Calculated properties

LaPt2GeSi (P4/nmm)
functional: DFT-r2SCAN
lightness (L*): 73
CIE 1976 a* coordinate: 8
colour coordinate b*: 0.00
chroma in the CIE L*a*b* colour space: 8

RbCaIrH6 (rubidium calcium iridium hydride) (F-43m)
functional: DFT-HSE06
theoretical VBM–CBM gap: 4.4 eV